IrNi2InC (P4/mmm) was studied in MACE-MPA-0 (machine-learned potential), where its unit cell volume (5 atoms) equals 62.61 Å³ and its volume per atom equals 12.52 Å³.